Simulation summary

crystal, symmetry, theory, C_abs/V of a small sphere in water (400–700 nm) [μm²/μm³], C_abs/V of a small sphere in water (700–1350 nm) [μm²/μm³]
RuCuZnAl, #47, r2SCAN, 19, 6.8
Ba2Pt6SiB, #166, r2SCAN, 17, 5.2
YMnB, #129, r2SCAN+rVV10, 20, 7.3
Ti3Rh2IrGa3, #189, r2SCAN, 9.8, 3.0
Y4Te5Se, C2/m, r2SCAN+rVV10, 9.4, 0.11
NiCu2Au, #139, r2SCAN, 18, 4.6
InGa2Ge, #166, r2SCAN, 5.1, 1.8
LaPd2Au10, #69, r2SCAN, 19, 5.0
TiWFe4, F-43m, r2SCAN, 11, 3.7
Ba2Mg2Zn15, R-3m, r2SCAN, 9.9, 2.8
Ir2GeSb, Pmc21, r2SCAN, 9.5, 3.1
KLi4Pd3F12, #204, r2SCAN, 1.2, 1.3
Zn2Sn, #63, r2SCAN, 4.9, 1.5
Ag2AuSnS4, #121, r2SCAN, 9.7, 12
CaPtSi, P213, r2SCAN, 17, 5.5
Mg2Ni3Cu, R-3m, r2SCAN, 22, 4.7
BaMgPt2Sn, #119, r2SCAN, 25, 6.8
PdGe2, #225, r2SCAN, 15, 5.0
Y2Ir3PdGa4, #115, r2SCAN, 18, 5.8
TaNiIrPt, #119, r2SCAN, 8.0, 5.4
Ba2Au7Bi, #115, r2SCAN, 26, 6.2
Zr6IrGa2, #189, r2SCAN, 14, 5.5
stannite-type Cu2HgSnSe4, -, r2SCAN, 11, 5.0
Mg2Pd3Ag3, Pmmm, r2SCAN, 23, 4.4